With r2SCAN meta-GGA, we obtain for Bi2Ba5O10 [No. 9] an ion-clamped dielectric constant of 4.10, an ionic part of the relative permittivity of 15.2, a refraction index of 2.02, a birefringence of 0.109, an optical reflectivity at photon energies below E_g of 0.115 and an electronic part of the polarisability (α_el) of 38.1 Å³ per formula unit.